Calculated properties

At the r²SCAN+rVV10 level, Bi2Te3-type In2Te3 in R-3m shows a plasma energy of 2.40 eV, a root-mean-square Fermi velocity of 5.61 ×10⁵ m/s, an interconnect figure of merit ρλ of 52.2 ×10⁻¹⁶ Ω m², a lowest Drude plasma frequency of 2.07 eV, a maximum plasma frequency of 2.95 eV and a resistivity × MFP along the best axis of 32.7 ×10⁻¹⁶ Ω m².

According to DFT-r2SCAN, Zr$_{5}$Hf in P6/mmm has a plasma energy of 3.75 eV, a root-mean-square Fermi velocity of 4.14 ×10⁵ m/s, an interconnect figure of merit ρλ of 15.2 ×10⁻¹⁶ Ω m², a lowest Drude plasma frequency of 3.72 eV, a maximum plasma frequency of 3.81 eV and a resistivity × MFP along the best axis of 14.8 ×10⁻¹⁶ Ω m².

According to DFT-r2SCAN, Al$_{2}$GaTi$_{9}$ in P4/mmm has a plasma energy of 2.71 eV, a root-mean-square Fermi velocity of 2.27 ×10⁵ m/s, a lowest Drude plasma frequency of 2.56 eV and a maximum plasma frequency of 2.79 eV.

According to r²SCAN+rVV10, Ba$_{8}$Se$_{3}$S$_{4}$ in C2/m has a plasma energy of 1.85 eV, a root-mean-square Fermi velocity of 3.71 ×10⁵ m/s, an interconnect figure of merit ρλ of 55.5 ×10⁻¹⁶ Ω m², a lowest Drude plasma frequency of 1.84 eV, a maximum plasma frequency of 1.87 eV and a resistivity × MFP along the best axis of 54.9 ×10⁻¹⁶ Ω m².